Simulation summary

optB88-vdW run on Pt3SSe5 in R3 finished: formation enthalpy = -0.39 eV per atom
r2SCAN run on ordered MgSe0.125Te0.875 in Pmm2 finished: formation enthalpy = -1.10 eV per atom